First-principles data

Task: estimate the DFT (r2SCAN) result for MnNbNiPt (space group Pmmm, #47).
Answer: density of states at the Fermi level with spin-orbit coupling 0.31 per eV per atom and SOC-corrected cohesive energy 5.23 eV atom⁻¹

Q: What does DFT (r2SCAN) give for Ge₄Sn₂V₆Y (space group P6/mmm, #191)?
A: The density of states at the Fermi level with spin-orbit coupling is 0.26 per eV per atom.

Q: What does DFT (r2SCAN) give for Au₆InZn (space group P4/mmm, #123)?
A: The density of states at the Fermi level with spin-orbit coupling is 0.34 per eV per atom.

Q: What does DFT (r2SCAN) give for In₃MgSn₄ (space group P4/mmm, #123)?
A: The density of states at the Fermi level with spin-orbit coupling is 0.43 per eV per atom.

Task: estimate the DFT (r2SCAN) result for Ba2RhAuZn6 (space group Fm-3m).
Answer: density of states at the Fermi level with spin-orbit coupling 0.39 per eV per atom

Task: estimate the DFT (r2SCAN) result for Sn₂Y (space group Cmcm, #63).
Answer: density of states at the Fermi level with spin-orbit coupling 0.40 per eV per atom

Task: estimate the DFT (r2SCAN) result for HfIrZn₁₁ (space group C2/m, #12).
Answer: density of states at the Fermi level with spin-orbit coupling 0.28 per eV per atom and SOC-corrected cohesive energy 2.36 eV atom⁻¹

Task: estimate the DFT (r2SCAN) result for Ta2IrPd6 (space group C2/m).
Answer: density of states at the Fermi level with spin-orbit coupling 0.54 per eV per atom

Task: estimate the DFT (r2SCAN) result for Pt₅Ta (space group Cmmm, #65).
Answer: density of states at the Fermi level with spin-orbit coupling 0.68 per eV per atom and SOC-corrected cohesive energy 6.09 eV atom⁻¹

Task: estimate the r2SCAN+rVV10 result for KMo₃Te₃ (space group P6₃/m, #176).
Answer: density of states at the Fermi level with spin-orbit coupling 0.11 per eV per atom

Q: What does DFT (r2SCAN) give for CuPd₂Pt (space group Cmmm, #65)?
A: The density of states at the Fermi level with spin-orbit coupling is 0.93 per eV per atom.

Q: What does DFT (r2SCAN) give for Ba3AlSb2O9 (space group P-3m1)?
A: The density of states at the Fermi level with spin-orbit coupling is 0.06 per eV per atom.

Q: What does r2SCAN+U give for Ac4Cu3MnO12 (space group Im-3m)?
A: The density of states at the Fermi level with spin-orbit coupling is 0.08 per eV per atom.

Task: estimate the DFT (r2SCAN) result for Os₃Si₅Tb₂ (space group P4/mnc, #128).
Answer: density of states at the Fermi level with spin-orbit coupling 0.29 per eV per atom

Q: What does DFT (r2SCAN) give for FeIr₁₂Rh₃ (space group P4/mmm, #123)?
A: The density of states at the Fermi level with spin-orbit coupling is 0.88 per eV per atom and the SOC-corrected cohesive energy is 6.11 eV atom⁻¹.

Q: What does DFT (r2SCAN) give for Am (space group P63/mmc)?
A: The density of states at the Fermi level with spin-orbit coupling is 1.58 per eV per atom.